DFT results

When Ni3CoGe2 [P4mm] (+2.4% biaxial strain in the (001) plane, other dimensions held) is calculated with DFT (PBEsol), the density of electronic states g(E) within roughly 0.2 eV on either side of the Fermi level is 0.748 states/eV per atom, the strain energy Es is 16.03 meV per atom and the mean in-plane normal stress in the tension-positive convention is 8.576 GPa. When tetragonal molybdenum digermanide (-3.6% uniaxial strain along [100], other dimensions held) is calculated with HSE06 hybrid DFT, the density of electronic states g(E) within roughly 0.2 eV on either side of the Fermi level is 0.090 states/eV per atom, the strain energy Es is 23.67 meV per atom and the uniaxial tensile stress (negative in compression) is -14.71 GPa. When SnGaTi4 [C2/m] is calculated with HSE12s, the density of electronic states g(E) within roughly 0.2 eV on either side of the Fermi level is 0.432 states/eV per atom. We ran DFT (PBEsol) on In4PSb3 [R3m] and found that its density of electronic states g(E) within roughly 0.2 eV on either side of the Fermi level is 0.052 states/eV per atom, its G_VRH is 21.58 GPa, its E_VRH is 56.08 GPa, its elastic constant C11 is 78.35 GPa, its elastic constant C12 is 32.35 GPa and its elastic constant C13 is 27.67 GPa. We ran r2SCAN meta-GGA on Sn2Hf [Cmcm] (-0.75% biaxial strain in the (001) plane) and found that its density of electronic states g(E) within roughly 0.2 eV on either side of the Fermi level is 0.324 states/eV per atom, its strain energy Es is 1.097 meV per atom and its mean in-plane normal stress in the tension-positive convention is -0.960 GPa. We ran r2SCAN+D3(BJ) on Ta2SiSeTe [P3m1] (+1% uniaxial strain along [1-100]) and found that its density of electronic states g(E) within roughly 0.2 eV on either side of the Fermi level is 0.257 states/eV per atom, its strain energy Es is 0.904 meV per atom and its uniaxial tensile stress (negative in compression) is 1.369 GPa. When an isolated sheet of vanadium(IV) oxybromide (VOBr2) [Immm] (1 layer) is calculated with DFT-LDA, the density of electronic states g(E) within roughly 0.2 eV on either side of the Fermi level is 0.516 states/eV per atom, the spin polarisation in the vicinity of the Fermi level is 99.83 % and the maximum spin magnetic moment on a single atom is 1.191 μB. We ran vdW-DF-cx on AuAg2Sr [R3m] and found that its density of electronic states g(E) within roughly 0.2 eV on either side of the Fermi level is 0.319 states/eV per atom and its average electron speed at the Fermi level is 8.321 10⁵ m/s. We ran AM05 on Al3Co3Nb2 [P4mm] (+2.25% uniaxial strain along [110]) and found that its density of electronic states g(E) within roughly 0.2 eV on either side of the Fermi level is 0.719 states/eV per atom. When SnGe2 [P-3m1] is calculated with DFT (PBEsol), the density of electronic states g(E) within roughly 0.2 eV on either side of the Fermi level is 0.059 states/eV per atom. When AlCuCa [P-62m] is calculated with DFT (PBEsol), the density of electronic states g(E) within roughly 0.2 eV on either side of the Fermi level is 0.564 states/eV per atom, the G_VRH is 35.60 GPa, the E_VRH is 89.68 GPa, the elastic constant C11 is 102.7 GPa, the elastic constant C12 is 36.20 GPa and the elastic constant C13 is 44.91 GPa. We ran DFT (PBEsol) on CoRhTa [P6_3/mmc] and found that its density of electronic states g(E) within roughly 0.2 eV on either side of the Fermi level is 0.928 states/eV per atom, its G_VRH is 99.04 GPa, its E_VRH is 265.0 GPa, its elastic constant C11 is 449.8 GPa, its elastic constant C12 is 229.0 GPa and its elastic constant C13 is 155.4 GPa.